Na3CaBiO5 (P-1, triclinic); r²SCAN; magnetic moment 0.00 μB per formula unit
SrSiTeO6 (P312, trigonal); HSE06; magnetic moment 0.00 μB per formula unit
Co3AgCu3 (Cm, monoclinic); LDA (remark: another spin order may be lower); magnetic moment 4.61 μB per formula unit
SrAuIn (Pnma); r2SCAN+rVV10; magnetic moment 0.00 μB per formula unit
CoSnCl5F (P1); r²SCAN (remark: another spin order may be lower); magnetic moment 3.00 μB per formula unit
Co4Cu (R-3m); PBEsol (remark: another spin order may be lower); magnetic moment 6.34 μB per formula unit
Al3SbTe3 (Pmm2); r2SCAN+D4; magnetic moment 0.00 μB per formula unit
Co4Fe5Ga3O16 (Pm, monoclinic); r2SCAN+U; magnetic moment 31.00 μB per formula unit
LaSnRuTiO6 (F-43m, cubic); PW91 (remark: another spin order may be lower); magnetic moment 0.89 μB per formula unit
(Se2S6)(I2) (Cm); r2SCAN+rVV10; magnetic moment 0.00 μB per formula unit
HfCoNi4 (F-43m, cubic); r²SCAN; magnetic moment 2.52 μB per formula unit
thallium(I) orthovanadate (Tl3VO4) (I-42m, tetragonal); r2SCAN+rVV10; magnetic moment 0.00 μB per formula unit